With HSE06 with spin–orbit coupling, we obtain for dibismuth triselenide [C2/m, no. 12] an undoped Seebeck coefficient at room temperature in the density-of-states scattering model of -853 uV/K, an undoped Seebeck coefficient at 600 K in the density-of-states scattering model of -470 uV/K and an undoped Seebeck coefficient at 900 K in the density-of-states scattering model of -326 uV/K.
Calculations on Sn$_2$TeS$_6$ [P$\bar{3}$1m, no. 162] with r2SCAN with spin–orbit coupling (remark: The undoped crystal's own electrons and holes change the coefficient by 10 μV/K or more up to 10¹⁸ per cm³ at 900 K, and the second set's often at heavier doping and lower temperature too. Those values hang on the gap, and on giving electrons and holes the same relaxation time. r2SCAN usually makes a gap too narrow. HSE06 gives these bands a gap of 1.36 eV) yield an undoped Seebeck coefficient at 600 K in the density-of-states scattering model of -69 uV/K and an undoped Seebeck coefficient at 900 K in the density-of-states scattering model of -27 uV/K.
Calculations on GeRuSe [Pmn2$_1$, no. 31] with r2SCAN with spin–orbit coupling (remark: The undoped crystal's own electrons and holes change the coefficient by 10 μV/K or more up to 10¹⁸ per cm³ at 600 K and up to 10²⁰ at 900 K, and the second set's often at heavier doping and lower temperature too. Those values, of which some even have their sign reversed, hang on the gap, and on giving electrons and holes the same relaxation time. r2SCAN usually makes a gap too narrow. HSE06 gives these bands a gap of 1.10 eV) yield an undoped Seebeck coefficient at 600 K in the density-of-states scattering model of -448 uV/K and an undoped Seebeck coefficient at 900 K in the density-of-states scattering model of -326 uV/K.
With HSE06 with spin–orbit coupling, we obtain for GaSr$_2$GeP [P2$_1$/m, no. 11] an undoped Seebeck coefficient at room temperature in the density-of-states scattering model of 619 uV/K, an undoped Seebeck coefficient at 600 K in the density-of-states scattering model of 331 uV/K and an undoped Seebeck coefficient at 900 K in the density-of-states scattering model of 230 uV/K.
With r2SCAN with spin–orbit coupling, we obtain for AgSrSF [P4/nmm, no. 129] an undoped Seebeck coefficient at 900 K in the density-of-states scattering model of -917 uV/K.
Calculations on the calcium indium phosphide Ca$_3$In$_2$P$_4$ [Pnnm, no. 58] with HSE06 with spin–orbit coupling yield an undoped Seebeck coefficient at 900 K in the density-of-states scattering model of 210 uV/K.
With r2SCAN with spin–orbit coupling, we obtain for diantimony trisulfide [C2/m, no. 12] (remark: The undoped crystal's own electrons and holes change the coefficient by 10 μV/K or more up to 10¹⁸ per cm³ at 900 K, and the second set's often at heavier doping and lower temperature too. Those values hang on the gap, and on giving electrons and holes the same relaxation time. r2SCAN usually makes a gap too narrow. HSE06 gives these bands a gap of 1.55 eV) an undoped Seebeck coefficient at 600 K in the density-of-states scattering model of -924 uV/K and an undoped Seebeck coefficient at 900 K in the density-of-states scattering model of -622 uV/K.
Calculations on Cd4BeTe5 [I-4] with r2SCAN with spin–orbit coupling yield an undoped Seebeck coefficient at 900 K in the density-of-states scattering model of -761 uV/K.
Calculations on the barium strontium titanium nitride BaSrTi$_2$N$_4$ [P4mm, no. 99] with r2SCAN with spin–orbit coupling (remark: The undoped crystal's own electrons and holes change the coefficient by 10 μV/K or more up to 10¹⁸ per cm³ at 900 K, and the second set's often at heavier doping and lower temperature too. Those values hang on the gap, and on giving electrons and holes the same relaxation time. r2SCAN usually makes a gap too narrow. HSE06 gives these bands a gap of 1.83 eV) yield an undoped Seebeck coefficient at 600 K in the density-of-states scattering model of -925 uV/K and an undoped Seebeck coefficient at 900 K in the density-of-states scattering model of -623 uV/K.
With r2SCAN with spin–orbit coupling, we obtain for the scandium platinum phosphide ScPtP [Pnma, no. 62] (remark: The undoped crystal's own electrons and holes change the coefficient by 10 μV/K or more up to 10²⁰ per cm³ at 300 K, up to 10²¹ at 600 K and up to 10²¹ at 900 K, and the second set's often at heavier doping and lower temperature too. Those values, of which some even have their sign reversed, hang on the overlap, and on giving electrons and holes the same relaxation time. r2SCAN can close a real gap. HSE06 gives these bands no gap) an undoped Seebeck coefficient at room temperature in the density-of-states scattering model of -25 uV/K, an undoped Seebeck coefficient at 600 K in the density-of-states scattering model of -31 uV/K and an undoped Seebeck coefficient at 900 K in the density-of-states scattering model of -28 uV/K.
Calculations on ordered HfSe$_{0.5}$S$_{1.5}$ [P$\bar{3}$m1, no. 164] with r2SCAN with spin–orbit coupling (remark: The undoped crystal's own electrons and holes change the coefficient by 10 μV/K or more up to 10¹⁸ per cm³ at 900 K, and the second set's often at heavier doping and lower temperature too. Those values hang on the gap, and on giving electrons and holes the same relaxation time. r2SCAN usually makes a gap too narrow. HSE06 gives these bands a gap of 1.44 eV) yield an undoped Seebeck coefficient at 600 K in the density-of-states scattering model of -496 uV/K and an undoped Seebeck coefficient at 900 K in the density-of-states scattering model of -215 uV/K.
With HSE06 with spin–orbit coupling, we obtain for the strontium gold scandium selenide SrAuScSe$_3$ [P2$_1$/m, no. 11] an undoped Seebeck coefficient at room temperature in the density-of-states scattering model of -358 uV/K, an undoped Seebeck coefficient at 600 K in the density-of-states scattering model of -166 uV/K and an undoped Seebeck coefficient at 900 K in the density-of-states scattering model of -128 uV/K.
Calculations on Hf3ZrS8 [R-3m] with r2SCAN with spin–orbit coupling (remark: The undoped crystal's own electrons and holes change the coefficient by 10 μV/K or more up to 10¹⁸ per cm³ at 900 K, and the second set's often at heavier doping and lower temperature too. Those values hang on the gap, and on giving electrons and holes the same relaxation time. r2SCAN usually makes a gap too narrow. HSE06 gives these bands a gap of 1.69 eV) yield an undoped Seebeck coefficient at 600 K in the density-of-states scattering model of -543 uV/K and an undoped Seebeck coefficient at 900 K in the density-of-states scattering model of -312 uV/K.
Calculations on Al$_6$C$_3$N$_2$ [R$\bar{3}$m, no. 166] with HSE06 with spin–orbit coupling yield an undoped Seebeck coefficient at room temperature in the density-of-states scattering model of -656 uV/K, an undoped Seebeck coefficient at 600 K in the density-of-states scattering model of -361 uV/K and an undoped Seebeck coefficient at 900 K in the density-of-states scattering model of -264 uV/K.
With HSE06 with spin–orbit coupling, we obtain for Al$_2$GeS [I$\bar{4}$2d, no. 122] an undoped Seebeck coefficient at 900 K in the density-of-states scattering model of -957 uV/K.
Calculations on the strontium antimonide Sr$_2$Sb [I4/mmm, no. 139] with r2SCAN with spin–orbit coupling (remark: The undoped crystal's own electrons and holes change the coefficient by 10 μV/K or more up to 10²⁰ per cm³ at 300 K, up to 10²¹ at 600 K and up to 10²¹ at 900 K, and the second set's often at heavier doping and lower temperature too. Those values, of which some even have their sign reversed, hang on the overlap, and on giving electrons and holes the same relaxation time. r2SCAN can close a real gap) yield an undoped Seebeck coefficient at room temperature in the density-of-states scattering model of 6 uV/K, an undoped Seebeck coefficient at 600 K in the density-of-states scattering model of -11 uV/K and an undoped Seebeck coefficient at 900 K in the density-of-states scattering model of -25 uV/K.